DFT results

## Sc0.6Si0.4O1.7 gate dielectric on GaN
r2SCAN with hybrid band edges results
remark: a learned potential made the glass
barrier height for holes going from GaN to Sc0.6Si0.4O1.7: 1.049 eV

## crystalline TaN/HfO2 interface
r2SCAN with HSE06 band edges results
remark: a learned potential made the glass; doubtful
hole barrier height: 3.233 eV

## Al0.9Lu0.1O1.5 gate dielectric on GaN
r2SCAN with hybrid band edges results
remark: a learned potential made the glass
barrier height for holes going from GaN to Al0.9Lu0.1O1.5: 1.302 eV

## La0.8Y0.2O1.29N0.14 gate dielectric on GaN
r2SCAN with hybrid band edges results
remark: a learned potential made the glass
barrier height for holes going from GaN to La0.8Y0.2O1.29N0.14: -0.432 eV

## crystalline TiWN2/Al2O3 interface, with 7 O/nm² at the interface
r2SCAN with HSE06 band edges results
remark: a learned potential made the glass; doubtful
hole barrier height: 2.558 eV

## crystalline Nb/Al2O3 interface
r2SCAN with HSE06 band edges results
remark: a learned potential made the glass; doubtful
hole barrier height: 4.17 eV